Crystal & Symmetry & Method & Compression modulus [GPa] \\
\hline
orthorhombic RhPdSn & Pnma, #62 & DFT (r2SCAN) & 169 \\